First-principles data

Crystal; Space group; Case; Method; Remark; Result; experiment
rocksalt MgTe; -; -; r2SCAN+rVV10; -; "mass per unit volume 4.85 g cm⁻³; signed distance to the hull of all other phases (positive above) 36 meV/atom; cohesive energy per atom 3.15 eV per atom"; "MgTe (phase not stated): cohesive energy = 571 kJ/mol (heats of formation); MgTe (wurtzite, P63mc): density = 3.85 g/cm³"
monoclinic Cr1 F4 In2; P2/m; -; r2SCAN+U+rVV10; -; mass per unit volume 5.20 g cm⁻³; -
tetragonal Ta2 Te1; P4/nmm; -; r2SCAN+rVV10; -; "mass per unit volume 12.58 g cm⁻³; signed distance to the hull of all other phases (positive above) 2 meV/atom; cohesive energy per atom 6.65 eV per atom; electronic DOS g(EF) 0.82 per eV per atom"; -
tetragonal Ba1 Cl1 H1; P4/nmm; -; r2SCAN+rVV10; -; "mass per unit volume 4.21 g cm⁻³; signed distance to the hull of all other phases (positive above) -45 meV/atom; cohesive energy per atom 3.87 eV per atom"; density = 4.08 g/cm³ (PbClF type, 298 K)
cubic Ir7 Mo1; Fm-3m; -; DFT (r2SCAN); -; "mass per unit volume 20.93 g cm⁻³; signed distance to the hull of all other phases (positive above) 38 meV/atom; cohesive energy per atom 7.05 eV per atom; electronic DOS g(EF) 0.72 per eV per atom"; -
orthorhombic Bi1 O6 Sc3; Pbcm; -; r2SCAN+rVV10; -; "mass per unit volume 5.78 g cm⁻³; signed distance to the hull of all other phases (positive above) 29 meV/atom; cohesive energy per atom 6.47 eV per atom"; -
cubic Cu3 Po4 Ta1; P-43m; -; DFT (r2SCAN); -; "mass per unit volume 8.85 g cm⁻³; signed distance to the hull of all other phases (positive above) -18 meV/atom; cohesive energy per atom 3.61 eV per atom"; -
tetragonal Ga2 Pt2 Sr1; P4/nmm; -; DFT (r2SCAN); elastically unstable; mass per unit volume 10.4 g cm⁻³; -
rhombohedral Ga2 La2 Se1; R-3m; -; r2SCAN+rVV10; -; "mass per unit volume 6.44 g cm⁻³; signed distance to the hull of all other phases (positive above) -43 meV/atom; cohesive energy per atom 4.88 eV per atom; electronic DOS g(EF) 0.35 per eV per atom"; -
amorphous Se0.41S0.33As0.26; -; -; r2SCAN+rVV10; a learned potential made the glass; dens. 3.68 g cm⁻³; -
monoclinic Al1 Ba2 O5 Sc1; Cm; -; DFT (r2SCAN); -; mass per unit volume 5.05 g cm⁻³; -
amorphous Co0.78Ta0.11C0.06Mo0.05; -; -; DFT (r2SCAN); a learned potential made the glass; "mass density ρm 10.189 g cm⁻³; average number of nearest neighbors per atom 12.06; mean bond length 2.544 angstrom; per-atom formation energy 0.155 eV per atom"; -
tetragonal Fe2 Mn1 Pt1; P4/mmm; -; DFT (r2SCAN); -; "mass per unit volume 10.91 g cm⁻³; signed distance to the hull of all other phases (positive above) 165 meV/atom; cohesive energy per atom 4.77 eV per atom; electronic DOS g(EF) 0.59 per eV per atom"; -
amorphous Sb29Ge21In10Se40; -; -; r2SCAN+rVV10; a learned potential made the glass; dens. 5.44 g cm⁻³; -
amorphous Si63Al22La15 oxynitride with 24% N; -; -; r2SCAN+rVV10; a learned potential made the glass; "mass density ρm 3.371 g cm⁻³; Young's modulus E 106.212 GPa; mean cation coordination number 4.485; mean bond length 1.907 angstrom; per-atom formation energy -2.646 eV per atom"; -
trigonal Pd2 Sn3; P-3m1; -; DFT (r2SCAN); -; "mass per unit volume 8.779 g cm⁻³; average nearest-neighbor distance 2.783 angstrom; unit-cell parameter a 4.506 angstrom; unit-cell edge length c 6.120 angstrom; average distance from the Sn site to the atoms in its nearest-neighbour shell 3.049 angstrom"; -
monoclinic Co1 Fe1 Si1 Ti2; Cm; -; DFT (r2SCAN); -; "mass per unit volume 6.09 g cm⁻³; signed distance to the hull of all other phases (positive above) 89 meV/atom; electronic DOS g(EF) 0.66 per eV per atom"; -
MgBe3O4; P-43m; -; DFT (r2SCAN); -; "mass per unit volume 3.00 g cm⁻³; signed distance to the hull of all other phases (positive above) 176 meV/atom; cohesive energy per atom 5.86 eV per atom"; -
orthorhombic As1 Os1 P1; Pmn2_1; -; DFT (r2SCAN); -; "mass per unit volume 10.31 g cm⁻³; signed distance to the hull of all other phases (positive above) 3 meV/atom; cohesive energy per atom 5.23 eV per atom"; -
monoclinic Cu1 Te1; C2/m; without spin polarization; DFT (r2SCAN); -; "mass per unit volume 6.52 g cm⁻³; cohesive energy per atom 3.16 eV per atom; electronic DOS g(EF) 0.409 per eV per atom"; "Cu1 Te1 (Pmmn): cohesive energy = 578 kJ/mol (heats of formation); Cu1 Te1 (orthorhombic, Pmmn): density = 7.09 g/cm³ (298 K)"
amorphous W0.76Nb0.18Zr0.06; -; -; DFT (r2SCAN); a learned potential made the glass; "mass density ρm 15.574 g cm⁻³; average number of nearest neighbors per atom 12.816; mean bond length 2.933 angstrom; per-atom formation energy 0.343 eV per atom"; -
cubic Co1 Li3 Mn4 Ni4 Si4; P-43m; -; DFT (r2SCAN); -; "mass per unit volume 5.80 g cm⁻³; signed distance to the hull of all other phases (positive above) 40 meV/atom; cohesive energy per atom 4.13 eV per atom; electronic DOS g(EF) 0.16 per eV per atom"; -
orthorhombic Ag1 Ga1 Se3 Zn1; C222_1; -; DFT (r2SCAN); -; "mass per unit volume 5.51 g cm⁻³; signed distance to the hull of all other phases (positive above) 13 meV/atom; cohesive energy per atom 3.09 eV per atom"; -
cubic Al2 Fe1 Mn1; Fm-3m; without spin polarization; DFT (r2SCAN); -; "mass per unit volume 5.81 g cm⁻³; cohesive energy per atom 3.70 eV per atom; electronic DOS g(EF) 1.688 per eV per atom"; -
rhombohedral Ge2 La2 Se1; R-3m; -; r2SCAN+D4; -; "mass per unit volume 6.46 g cm⁻³; signed distance to the hull of all other phases (positive above) 7 meV/atom; electronic DOS g(EF) 0.39 per eV per atom"; -
Tl5Gd3O12; P-3m1; -; DFT (r2SCAN); -; "mass per unit volume 9.12 g cm⁻³; signed distance to the hull of all other phases (positive above) 40 meV/atom; cohesive energy per atom 4.67 eV per atom; electronic DOS g(EF) 0.13 per eV per atom"; -
amorphous Fe80B8Si7P5; -; -; DFT (r2SCAN); a learned potential made the glass; dens. 7.15 g cm⁻³; -
tetragonal Fe1 Pt3 Zn2; P4/mmm; -; DFT (r2SCAN); elastically unstable; mass per unit volume 15 g cm⁻³; -
PbCd2SeTe2; I4/mmm; -; DFT (r2SCAN); -; "mass per unit volume 7.447 g cm⁻³; average nearest-neighbor distance 2.989 angstrom; unit-cell parameter a 4.318 angstrom; unit-cell edge length c 18.32 angstrom; mean Cd-site bond distance (CN = 6) 3.042 angstrom"; -
hexagonal Os3 W1; P6_3/mmc; -; DFT (r2SCAN); -; "mass per unit volume 21.68 g cm⁻³; signed distance to the hull of all other phases (positive above) -4 meV/atom; cohesive energy per atom 8.13 eV per atom; electronic DOS g(EF) 0.79 per eV per atom"; -
monoclinic Ba2 Mg1 N3 Sm1; P2_1; -; r2SCAN+rVV10; -; "mass per unit volume 6.04 g cm⁻³; signed distance to the hull of all other phases (positive above) 71 meV/atom"; -
monoclinic Bi1 O2; C2/c; -; DFT (r2SCAN); -; "mass per unit volume 9.34 g cm⁻³; signed distance to the hull of all other phases (positive above) -1 meV/atom; cohesive energy per atom 3.75 eV per atom"; -